DFT results

* RbLuP₂O₇ (space group P2₁/c, No. 14): r2SCAN meta-GGA DOS effective mass m_d* of the conduction band 0.52 m_e, conduction band effective density of states N_c at 300 K 9.3e+18 cm⁻³, energy separation to the next conduction band 1.16 eV, hole eff. mass 14 m_e, m*_DOS,h 8.9 m_e, effective DOS N_v (T = 300 K) 6.6e+20 cm⁻³
* Li2YLuS4 (space group I-4m2): MACE-MPA-0 (machine-learned potential) atomic volume 20.0 Å³/atom
* Ga₄Al₂AsSb₅ (space group P3m1, No. 156): GGA-PBEsol wavenumber of the lowest-lying optical phonon at the Brillouin zone centre (negative if imaginary) 29.69 1/cm
* In₀.₂₅Al₀.₁₂₅Ga₀.₆₂₅N/InAlN (In content 31.25%), coherently strained to (101̄0)-oriented Mg₀.₁₈₇₅Zn₀.₈₁₂₅O: HSE06 + SOC ΔE_c (In₀.₃₁₂₅Al₀.₆₈₇₅N relative to In₀.₂₅Al₀.₁₂₅Ga₀.₆₂₅N) 0.299 eV, calculated energy gap of In₀.₂₅Al₀.₁₂₅Ga₀.₆₂₅N 2.537 eV, calculated energy gap of In₀.₃₁₂₅Al₀.₆₈₇₅N 2.994 eV
* HfPdFeGa (space group F4̄3m, No. 216): rMS-RPBEl (remark: not the ground state) DOS within ~0.2 eV of E_F 0.446 states/eV per atom, avg. Fermi velocity v_F 3.875 10⁵ m/s, spin polarization P close to the Fermi level 36.10 %, highest spin magnetic moment among all atomic sites 1.254 Bohr magnetons
* Fe2TiO5 (space group C2/c): r²SCAN+U elastic shear modulus 88.8 GPa, modulus of elasticity 233 GPa, Poisson's ratio (μ) 0.31, ρ 4.74 g/cc, incompressibility K 203 GPa, Ranganathan–Ostoja-Starzewski anisotropy index 0.25; vs experimental value: density = 4.81 g/cm³ (monoclinic, V3O5 type, single crystal, directly measured density, not X-ray)
* Mg4HfSnO8 (space group F-43m): GGA-PBEsol ν_VRH 0.308, polycrystalline longitudinal elastic wave velocity v_l 6.616 km s⁻¹, transverse acoustic velocity v_T in polycrystalline form 3.485 km s⁻¹, Debye temperature Θ_D from the average sound velocity 516.5 K
* NH₄Y(C₂O₄)(SO₄)·H₂O (space group P2₁/c, No. 14): r²SCAN+rVV10 nearest-neighbour bond length d(H–O) 0.97 Å, nearest-neighbour bond length d(N–H) 1.02 Å, nearest-neighbour bond length d(C–O) 1.25 Å, nearest-neighbour bond length d(S–O) 1.47 Å, nearest-neighbour bond length d(Y–O) 2.31 Å
* Co₂Pt₂NiAl₅ (space group Amm2, No. 38), -1.2% [010] uniaxial strain: PBEsol+DMFT largest long-lived d-shell local moment in the paramagnetic state 0.321 Bohr magnetons, maximum equal-time d-shell moment 1.349 Bohr magnetons, quasiparticle mass renormalization 1.406
* Sc₂MgCu₂ (space group P4/mbm, No. 127): r2SCAN meta-GGA reflectivity at 450 nm 52 %, reflectivity at 550 nm 57 %, reflectivity at 633 nm 58 %, reflectivity at 650 nm 58 %
* InB₄PAs₄ (space group I4̄, No. 82): GGA-PBEsol C33 223.0 GPa, C44 108.4 GPa, highest Γ-point phonon frequency of the simulation cell 671.1 1/cm, ν_VRH 0.192, H_V (empirical estimate) 13.80 GPa, polycrystalline longitudinal elastic wave velocity v_l 6.714 km s⁻¹
* Li₃AlN₂ (space group Ia3̄, No. 206), T/K = 300: r2SCAN meta-GGA frequency at which the normalised accumulated lattice thermal conductivity reaches 50% 117 1/cm, frequency at which the normalised accumulated lattice thermal conductivity reaches 90% 309 1/cm
* NbMo3Se4Te4 (space group P3m1), I substituting for Te (site 2 of 4), 25% I: PBEsol+DMFT largest long-lived d-shell local moment in the paramagnetic state 0.112 Bohr magnetons, maximum equal-time d-shell moment 1.788 Bohr magnetons
* YCrF₆ (space group C2/m, No. 12): r²SCAN+U+rVV10 calculated minimum vertical gap between the valence and conduction bands 4.04 eV
* CdPt3O6 (space group Cmmm), at 600 K: r2SCAN meta-GGA median heat-carrier MFP 71 nm, median speed of heat-carrying phonons 2.7 km s⁻¹, median lifetime of heat-carrying phonons 21 ps
* In₃GaAs₂Sb₂ (space group Amm2, No. 38), +2% equibiaxial strain in (010), other strain components zero: PET-OMat-S (machine-learned potential) E_strain 7.738 meV/atom, direction-averaged in-plane stress σ_ip (positive for tension) 1.872 GPa
* InSb(110)/CdTe(110) heterointerface: r²SCAN+rVV10 with dielectric-dependent hybrid r²SCAN band edges (remark: this method missed its lab check) ΔE_c (InSb relative to CdTe) -0.63 eV
* La₂MnZnN (space group P4/mmm, No. 123): r2SCAN meta-GGA product of resistivity and electron mean free path along the least favourable axis 43.1 ×10⁻¹⁶ Ω m²
* Sn₂S₃ (space group P2₁/m, No. 11), 119Sn Mössbauer parameters: r²SCAN+rVV10 ⟨δ⟩ relative to CaSnO₃ or SnO₂ 2.43 mm/s
* KCeBr₃ (space group C2/m, No. 12): r²SCAN+U total magnetic moment per atom 0.40 μB per atom
* Ga₀.₉Ti₀.₁O₁.₅₅ gate dielectric on GaN: r²SCAN with hybrid band edges (remark: a learned potential made the glass) ΔE_v (GaN relative to Ga₀.₉Ti₀.₁O₁.₅₅) 1.129 eV
* La₂MnAgC (space group P4/mmm, No. 123): r2SCAN meta-GGA calculated bandgap 0.00 eV
* Co₇Ge (space group Cmmm, No. 65): r2SCAN meta-GGA atomic volume 11.2 Å³/atom
* Cs₄US₄ (space group I4̄2m, No. 121): r²SCAN+rVV10 uranium site moment 1.73 Bohr magnetons, sulfur site moment -0.03 Bohr magnetons
* trigonal La₂O₃(0001) covered by Pd₃Te₂(110): r²SCAN+rVV10 with HSE06 band edges (remark: this method failed a lab check: a barrier's change between two metals on one substrate) Schottky barrier to the conduction band 2.93 eV, Schottky barrier to the valence band 2.35 eV
* HfRuPtGa (space group I4̄m2, No. 119): r2SCAN meta-GGA elastic shear modulus 84.4 GPa, modulus of elasticity 223 GPa, Poisson's ratio (μ) 0.32, ρ 14.4 g/cc, incompressibility K 211 GPa, Ranganathan–Ostoja-Starzewski anisotropy index 0.71
* Y₄SbSe₂ (space group Cmcm, No. 63): r²SCAN+rVV10 nearest-neighbour bond length d(Y–Se) 2.76 Å, nearest-neighbour bond length d(Y–Sb) 3.04 Å
* Zn₂Sn₂AsP₃ (space group C2, No. 5): r2SCAN meta-GGA phonon cutoff frequency 352 1/cm, highest longitudinal-optic mode frequency at the Brillouin zone centre 352 1/cm, phonon band center 204 1/cm, T_D derived from the average phonon frequency 391 K, largest phonon band gap 61 1/cm, ZPVE 37.9 meV/atom
* YI₃ (space group R3̄, No. 148): r²SCAN+rVV10 nearest-neighbour bond length d(Y–I) 3.03 Å
* Sc₃FePd₂ (space group P4/mmm, No. 123): r2SCAN meta-GGA abs. cross section per particle volume (small sphere in water, 400–700 nm) 25 μm²/μm³, abs. cross section per particle volume (small sphere in water, 700–1350 nm) 6.0 μm²/μm³
* ScTaNi₂Sn₂ (space group R3m, No. 160): r2SCAN meta-GGA mean Bader basin volume V_Bader of Sc 11.3 Å^3, mean Bader basin volume V_Bader of Ta 16.5 Å^3, mean Bader basin volume V_Bader of Ni 16.9 Å^3, mean Bader basin volume V_Bader of Sn 23.7 Å^3
* La2Rh4AsP3 (space group P-4m2): r2SCAN meta-GGA 5d orbital population per La atom (occupied states) 2.2, 4f orbital population per La atom (occupied states) 0.2, occupied La 4f band center relative to the Fermi level -2.15 eV, 4d orbital population per Rh atom (occupied states) 8.3, occupied Rh 4d band center relative to the Fermi level -3.14 eV, 4s orbital population per As atom (occupied states) 1.5